Al₉Ru₅Y₂ (I4/mmm, #139) / r2SCAN / Y-site Vzz 12.9 ×10²¹ V/m² / η of the EFG at Y 0.81
Pd4Ag3Al (I4/mmm) / r2SCAN / Pd-site Vzz -4.05 ×10²¹ V/m² / η of the EFG at Pd 0.15 / Pd NQCC (absolute value) 64.6 MHz / highest pure quadrupole resonance frequency of palladium 19.3 MHz / Al-site Vzz -0.53 ×10²¹ V/m² / η of the EFG at Al 0.00
K2Na3TlI6 (C2/m) / r2SCAN+rVV10 / K-site Vzz -0.52 ×10²¹ V/m² / η of the EFG at K 0.03 / K NQCC (absolute value) 0.760 MHz / highest pure quadrupole resonance frequency of potassium 0.380 MHz / Tl-site Vzz -2.50 ×10²¹ V/m² / η of the EFG at Tl 0.17
CS₃Sc₈Te₄ (R3̄m, #166) / r2SCAN / C-site Vzz -0.01 ×10²¹ V/m² / S-site Vzz -1.61 ×10²¹ V/m² / η of the EFG at S 0.88 / S NQCC (absolute value) 2.70 MHz / highest pure quadrupole resonance frequency of sulfur 1.51 MHz
CaO₇Si₂Th (C2, #5) / r2SCAN / Ca-site Vzz 2.93 ×10²¹ V/m² / η of the EFG at Ca 0.51 / Ca NQCC (absolute value) 2.89 MHz / highest pure quadrupole resonance frequency of calcium 0.602 MHz / Th-site Vzz 49.7 ×10²¹ V/m² / η of the EFG at Th 0.63
Cl₉Cs₂KSb₂ (P3̄m1, #164) / r2SCAN+rVV10 / Cs-site Vzz 0.74 ×10²¹ V/m² / η of the EFG at Cs 0.00 / Cs NQCC (absolute value) 0.061 MHz / highest pure quadrupole resonance frequency of cesium 0.013 MHz / K-site Vzz 0.017 ×10²¹ V/m² / η of the EFG at K 0.00
BeEuO₅Sm₂ (P2₁/c, #14) / r2SCAN / Eu-site Vzz 9.00 ×10²¹ V/m² / η of the EFG at Eu 0.20 / Eu NQCC (absolute value) 197 MHz / highest pure quadrupole resonance frequency of europium 58.5 MHz / Be-site Vzz -0.20 ×10²¹ V/m² / η of the EFG at Be 0.84
AlCTaTi (P6₃mc, #186) / r2SCAN / C-site Vzz 0.25 ×10²¹ V/m² / η of the EFG at C 0.00